Simulation summary

r2SCAN+U+rVV10 predicts that Fe₂RhI₈ (Cm, #8) has an energy above the convex hull of 102 meV atom⁻¹, a density ρ of 5.11 g/cm^3 and a DFT+SOC formation energy of -0.252 eV per atom.

r2SCAN gives CsLiGd2O4 (Cmcm) an energy above the convex hull of 0.0 meV atom⁻¹, an E_coh of 5.66 eV per atom and a density ρ of 6.82 g/cm^3.